Computed values

compound & space group & functional & remark & result \\
\hline
ordered Ta$_{0.5}$Nb$_{0.5}$MoAs$_{4}$ & Pm, monoclinic & MACE-MPA-0 (machine-learned potential) & - & unit cell volume (12 atoms) 211.2 Å³ \\
GeSn & P6$_{3}$/mmc, hexagonal & PET-MAD-S 1.6 (machine-learned potential) & - & unit cell volume 98.17 Å³; number of formula units Z 2 \\
rubidium dibromoiodide & Pa-3, cubic & r2SCAN+rVV10 & - & unit cell volume 610.9 Å³; number of atoms in the cell 16 \\
Pb$_{3}$Y$_{5}$ & P6$_{3}$/mcm, hexagonal & PET-OMAD-S (machine-learned potential) & - & unit cell volume 454.5 Å³; number of formula units Z 2 \\
Fr2CuAgSO3 & Cm & HISS & - & unit cell volume 445.1 Å³; number of atoms in the cell 16; volume per atom 27.82 Å³ \\
potassium bifluoride & Pnnm, orthorhombic & r2SCAN+rVV10 & - & unit cell volume 125.7 Å³; number of atoms in the cell 8 \\
silver & P-3m1, trigonal & LDA & - & unit cell volume (43 atoms) 746.9 Å³; volume per atom 17.37 Å³ \\
AuZnZr & Immm, orthorhombic & r²SCAN & - & unit cell volume 210.4 Å³; number of formula units Z 4 \\
Si$_{4}$TaTi$_{2}$Zr & Pmmm, orthorhombic & PBEsol & - & unit cell volume (8 atoms) 122.6 Å³ \\
GaLiSe$_{4}$Zn$_{2}$ & Amm2, orthorhombic & MACE-MPA-0 (machine-learned potential) & - & unit cell volume (Z = 2) 385.5 Å³ \\
Be$_{4}$RuZn & F-43m, cubic & r²SCAN & - & unit cell volume (Z = 4) 228.0 Å³; volume per atom 9.500 Å³ \\
AsIn$_{6}$N$_{2}$P$_{2}$Sb & P1, triclinic & PET-MAD-S 1.6 (machine-learned potential) & - & unit cell volume (Z = 1) 280.7 Å³; volume per atom 23.39 Å³ \\
AlC$_{7}$Hf$_{6}$ & R-3m, rhombohedral & r²SCAN & - & unit cell volume (hexagonal axes) 508.4 Å³; number of atoms in the cell 42; volume per atom 12.10 Å³ \\
La2Rh3Zn & P63/mmc & PET-OMat-S (machine-learned potential) & - & unit cell volume 231.7 Å³; number of atoms in the cell 12 \\
Al$_{2}$CaSe$_{4}$ & Cccm, orthorhombic & r²SCAN & - & unit cell volume (Z = 4) 711.5 Å³ \\
Ga2AlSb3 & I-4m2 & PW91 & - & unit cell volume 360.8 Å³; number of atoms in the cell 12; volume per atom 30.06 Å³ \\
HgPb$_{4}$ & R-3m, rhombohedral & r²SCAN & - & unit cell volume (hexagonal axes, Z = 3) 449.7 Å³ \\
Al$_{2}$AsGaP$_{2}$ & P3m1, trigonal & MACE-MPA-0+D3(BJ) (machine-learned potential) & - & unit cell volume 126.0 Å³; number of atoms in the cell 6 \\
ordered Mg$_{0.5}$Zn$_{0.5}$SnAs$_{2}$ & I-4, tetragonal & vdW-DF2 & - & unit cell volume 475.4 Å³; number of atoms in the cell 16 \\
Ce2N2S & P-3m1 & PET-OMat-S (machine-learned potential) & - & unit cell volume 89.44 Å³; number of formula units Z 1; volume per atom 17.89 Å³ \\
Li2SiO3 & Cmc21 & PBE & - & unit cell volume 242.7 Å³; number of atoms in the cell 24 \\
TlGdSe$_2$ & R$\bar{3}$m & r²SCAN & - & unit cell volume (hexagonal axes, 12 atoms) 356.8 Å³ \\
AgBrClNa & R3m, rhombohedral & PBE+D3 & - & unit cell volume (hexagonal axes, Z = 3) 285.4 Å³; volume per atom 23.78 Å³ \\
Pd$_{3}$V$_{2}$ & I4/mmm, tetragonal & PBEsol & - & unit cell volume (Z = 2) 138.0 Å³; volume per atom 13.80 Å³ \\
Mg2(Se2O5)(SeO3) & P-1 & r²SCAN & - & unit cell volume (Z = 2) 339.8 Å³ \\
NbO2 & P-1 & r2SCANh & - & unit cell volume (54 atoms) 779.2 Å³ \\
Re$_{3}$Si$_{4}$Ta$_{2}$ & P2$_{1}$/c, monoclinic & r²SCAN & - & unit cell volume (Z = 2) 260.3 Å³; volume per atom 14.46 Å³ \\
tin monoxide & P6$_{3}$mc, hexagonal & r²SCAN & - & unit cell volume (Z = 2) 86.84 Å³ \\
KNa2CuO2 & I4mm & LDA & - & unit cell volume 190.5 Å³; number of atoms in the cell 12 \\
AuPd3 & Cmmm & HSE06 & doubtful: it relaxed to a cell whose proportions differ from the given one's by over 8% & unit cell volume 124.7 Å³; number of formula units Z 2 \\
Al$_{7}$Bi$_{4}$CrO$_{18}$ & P2, monoclinic & PBE+U & - & unit cell volume (30 atoms) 376.2 Å³ \\
SnSi4 & R-3m & PBE & - & unit cell volume (hexagonal axes) 697.1 Å³; number of formula units Z 6; volume per atom 23.24 Å³ \\